First-principles data

Crystal; Symmetry; Method; Result
monoclinic RbUO3Cl; P2_1/m; HSE; "computed minimum direct energy gap 3.82 eV; computed E_g (with SOC) 3.23 eV; computed spin-orbit-corrected direct band-gap energy 3.23 eV"
monoclinic K2CdPuS4; P2/m; HSE; computed minimum direct energy gap 1.53 eV
monoclinic ScAsSe2S; P2_1/m; HSE; computed minimum direct energy gap 1.71 eV
monoclinic Sr2SiTe2S2; P2_1/m; HSE; "computed minimum direct energy gap 2.12 eV; computed E_g (with SOC) 1.62 eV; computed spin-orbit-corrected direct band-gap energy 2.04 eV"
wurtzite CuH; -; r²SCAN; computed minimum direct energy gap 1.69 eV
orthorhombic NaCl3; Pnma; GW (G₀W₀@r2SCAN); "computed minimum direct energy gap 5.30 eV; renormalisation factor Z at the valence-band maximum 0.76; Z factor at the conduction band edge 0.77"
monoclinic CsHgI3; C2/m; HSE; computed minimum direct energy gap 2.78 eV
hexagonal FePO4; P6_3mc; HSE; computed minimum direct energy gap 4.25 eV
monoclinic CaBiCuSe3; P2_1/m; HSE; "computed minimum direct energy gap 1.70 eV; computed E_g (with SOC) 0.96 eV; computed spin-orbit-corrected direct band-gap energy 0.97 eV"
trigonal CeThO4; P-3m1; r2SCAN+rVV10; computed minimum direct energy gap 1.88 eV
CsLiFe2I8; P-3; HSE; "computed minimum direct energy gap 2.28 eV; computed E_g (with SOC) 2.08 eV"
trigonal LiBiMnBr6; P-31c; HSE; "computed minimum direct energy gap 4.21 eV; computed E_g (with SOC) 3.13 eV"